DFT results

B1 O3 W1 in R-3c, No. 167, temperature: 300, grain: 20
functional: HSE06
share of the heat-carrying phonons' scattering that is by four-phonon collisions at 300 K by the Boltzmann equation in HSE06: 3.0 %
free path beyond which half of the heat is carried at 300 K by the Boltzmann equation in HSE06: 75.0 nm